1. manganese tetraboride (MnB4) [No. 58]: PET-OMat-S (machine-learned potential) unit cell volume (10 atoms) 71.86 Å³, volume per atom 7.186 Å³
2. B5InN6 [No. 187]: rVV10 cell volume (Z = 1) 139.8 Å³
3. InGa3Al4P8 [R3m]: MACE-MPA-0+D3(BJ) (machine-learned potential) conventional cell volume (hexagonal axes) 1002 Å³, number of formula units Z 3
4. AsTe2 [No. 12]: r²SCAN+rVV10 cell volume (Z = 4) 353.4 Å³, volume per atom 29.45 Å³
5. InSc6Zn5 [No. 65]: DFT (PBEsol) unit cell volume (24 atoms) 447.7 Å³
6. Cu2FePd8 [No. 12]: MACE-MPA-0 (machine-learned potential) conventional cell volume (Z = 2) 322.0 Å³
7. BaCu2KTe4 [No. 107]: r²SCAN+rVV10 unit-cell volume 458.9 Å³, number of formula units Z 2, volume per atom 28.68 Å³
8. Na2RaSb2 [I4/mmm]: r²SCAN+rVV10 cell volume V (Z = 2) 334.3 Å³, volume per atom 33.43 Å³
9. AuCuIn2S4 [I-4]: HSE06 hybrid DFT cell volume 364.3 Å³, number of atoms in the cell 16
10. PbHfO4 [Cmmm]: r2SCAN meta-GGA unit cell volume (Z = 2) 159.6 Å³
11. CuGe7O32V8 [No. 8]: r²SCAN+U unit cell volume (Z = 2) 925.4 Å³, volume per atom 9.640 Å³
12. Br3IPt2 [No. 1]: DFT (PBEsol) unit-cell volume 345.2 Å³, number of atoms in the cell 12
13. Mo14NbSc [No. 65]: r2SCAN meta-GGA cell volume V (32 atoms) 510.7 Å³, volume per atom 15.96 Å³
14. C15H10N4 [P-1]: r²SCAN+rVV10 unit-cell volume (58 atoms) 620.0 Å³
15. LuRbSe2 [No. 166]: r2SCAN meta-GGA unit cell volume (hexagonal axes) 353.3 Å³, number of formula units Z 3, volume per atom 29.44 Å³
16. ZnSnN2 [R3m]: DFT (PBEsol) conventional cell volume (hexagonal axes, Z = 3) 162.4 Å³, volume per atom 13.53 Å³
17. L21 AlHfNi2: revPBE+D3 unit cell volume 217.0 Å³, number of atoms in the cell 16
18. wurtzite gallium nitride: DFT (PBE) unit cell volume (4 atoms) 48.60 Å³
19. AgLi4Y [No. 216]: r²SCAN+D3(BJ) unit cell volume 433.1 Å³, number of formula units Z 4
20. CdFSbSr [No. 129]: DFT-LDA conventional cell volume (Z = 2) 172.8 Å³
21. F6HgTa [No. 12]: HSE06 hybrid DFT cell volume 689.0 Å³, number of atoms in the cell 32
22. MoPb2Ti3 [No. 65]: DFT (PBEsol) unit cell volume 217.3 Å³, number of formula units Z 2
23. SiTe3Y [No. 14]: r²SCAN+rVV10 conventional cell volume (20 atoms) 603.0 Å³, volume per atom 30.15 Å³
24. HfN5Nb2Ta2 [No. 139]: PET-OMAD-S (machine-learned potential) unit-cell volume 213.8 Å³, number of atoms in the cell 20, volume per atom 10.69 Å³
25. S4Sn2Te2Ti [No. 8]: HSE06+D3(BJ) conventional cell volume 440.3 Å³, number of formula units Z 2, volume per atom 24.46 Å³
26. Ca4Ge3N8Ti [No. 81]: r2SCAN meta-GGA unit cell volume 215.8 Å³, number of atoms in the cell 16
27. Cl6NiTl3 [No. 14]: r²SCAN+U+rVV10 unit cell volume 520.2 Å³, number of formula units Z 2
28. CdPd2Te3 [No. 164]: r²SCAN+rVV10 conventional cell volume (Z = 2) 290.4 Å³
29. NaLaSeS [C2/m]: DFT-LDA volume of the unit cell 403.1 Å³, number of formula units Z 4
30. Ta [Im-3m]: r2SCAN meta-GGA volume of the unit cell (2 atoms) 36.28 Å³
31. Ca2NbO6Sc [No. 123]: BLYP unit cell volume (10 atoms) 135.2 Å³, volume per atom 13.52 Å³
32. CuPt2Se4 [P2/m]: r²SCAN+rVV10 unit cell volume 285.3 Å³, number of formula units Z 2